DFT results

formula, symmetry, method, result
Mg2Y2Ag3Au, I4mm, r²SCAN, conventional cell volume (16 atoms) 334.2 Å³
rhombohedral CaFeBi2O6, No. 146, r²SCAN, conventional cell volume (hexagonal axes) 396.3 Å³; number of atoms in the cell 30
tetragonal CeNiBi2, No. 129, r2SCAN+rVV10, conventional cell volume (8 atoms) 199.5 Å³
trigonal K3PbMn2F9, No. 164, r2SCAN+U, conventional cell volume (Z = 1) 254.1 Å³; volume per atom 16.94 Å³